Simulation summary

Within r2SCAN, FeMnTiHf (P4mm) is found to have a site moments (Hf) of -0.45 μB, a site moments (Ti) of -0.95 μB, a site moments (Mn) of 3.19 μB and a site moments (Fe) of 1.86 μB. Within r2SCAN, W2MnFe3 (P63/mmc) is found to have a site moments (Mn) of -2.97 μB and a site moments (Fe) of 1.76 μB. LiCuSO5H (P21/m) was studied in r2SCAN+U, where its site moments (Cu) equals 0.74 μB. Within r2SCAN, NbLiCsF6 (P312) is found to have a site moments (Nb) of 0.50 μB. Within r2SCAN+U, VK3F6 (C2/m) is found to have a site moments (V) of 1.54 μB. Within r2SCAN, TiUNa2Se4 (P2/m) is found to have a site moments (U) of 2.29 μB and a site moments (Ti) of 1.26 μB. EuScB2O6 (R-3) was studied in r2SCAN, where its site moments (Eu) equals 5.99 μB. BeRh3Ce2 (R-3m) was studied in r2SCAN, where its site moments (Ce) equals 0.54 μB and its site moments (Rh) equals -0.05 μB. Within r2SCAN, Zn2Pt9Mn (P4/mmm) is found to have a site moments (Mn) of 4.02 μB. Rb5CrCl8 (Cmmm) was studied in r2SCAN+U+rVV10, where its site moments (Cr) equals 2.76 μB. Cu3ZnF7 (R3m) was studied in r2SCAN+U, where its site moments (Cu) equals 0.55 μB. Fe2YBa3O9 (P-3m1) was studied in r2SCAN+U, where its site moments (Fe) equals 3.26 μB. Within r2SCAN, Ir3Co (R-3m) is found to have a site moments (Co) of 1.95 μB. Hf2FeCo3 (R-3m) was studied in r2SCAN, where its site moments (Hf) equals -0.33 μB, its site moments (Fe) equals 2.57 μB and its site moments (Co) equals 1.41 μB. Within r2SCAN, IrHfBa2O6 (Fm-3m) is found to have a site moments (Ir) of 0.45 μB and a site moments (O) of 0.07 μB. Pb2EuP2 (R-3m) was studied in r2SCAN+rVV10, where its site moments (Eu) equals 6.77 μB. Rh6Ni8Ta (P-1) was studied in r2SCAN, where its site moments (Ta) equals -0.17 μB. VMnTe3 (P21/m) was studied in r2SCAN+rVV10, where its site moments (Mn) equals 4.01 μB and its site moments (V) equals 2.18 μB. InCuNi4 (F-43m) was studied in r2SCAN, where its site moments (Ni) equals 0.34 μB. Sr3MnBr8 (C222) was studied in r2SCAN+U+rVV10, where its site moments (Mn) equals 4.57 μB. Ni2CuAgF8 (Cmmm) was studied in r2SCAN+U, where its site moments (Ag) equals -0.41 μB, its site moments (Cu) equals -0.93 μB and its site moments (Ni) equals 1.72 μB. Within r2SCAN+rVV10, C8H12FeKN8 (C2/c) is found to have a site moments (Fe) of 0.87 μB. Within r2SCAN, Ni12CrV3 (P4/mmm) is found to have a site moments (Cr) of 2.95 μB. GaZnBa4 (P4/mmm) was studied in r2SCAN+rVV10, where its site moments (Zn) equals -0.06 μB and its site moments (Ga) equals 0.08 μB. PtPd2Ni (C2/m) was studied in r2SCAN, where its site moments (Ni) equals 1.14 μB, its site moments (Pd) equals 0.33 μB and its site moments (Pt) equals 0.34 μB. AgIrSr3 (C2/m) was studied in r2SCAN, where its site moments (Ir) equals 0.26 μB. Within r2SCAN+U, URb2Cl6 (P21/c) is found to have a site moments (U) of 1.88 μB. Pt2IrFe5 (I4/mmm) was studied in r2SCAN, where its site moments (Ir) equals 0.83 μB and its site moments (Pt) equals 0.45 μB. Pu3ScLi4Se8 (R-3m) was studied in r2SCAN, where its site moments (Sc) equals 0.04 μB and its site moments (Pu) equals 4.81 μB. Within r2SCAN+rVV10, GaYbRbTe3 (Cmcm) is found to have a site moments (Yb) of 0.22 μB. CeTeSe (Immm) was studied in r2SCAN+rVV10, where its site moments (Ce) equals 0.82 μB, its site moments (Te) equals -0.03 μB and its site moments (Se) equals -0.03 μB. ScNiNaF6 (P-31c) was studied in r2SCAN+U, where its site moments (Ni) equals 1.75 μB and its site moments (F) equals 0.03 μB.